TaMo2Pt (space group P42/mmc) by PBEsol → C33 485.4 GPa, C44 57.58 GPa, ν_VRH 0.339, longitudinal wave velocity of the polycrystalline aggregate 5.192 km s⁻¹, isotropic aggregate VS 2.564 km s⁻¹, ΘD (elastic) 341.6 K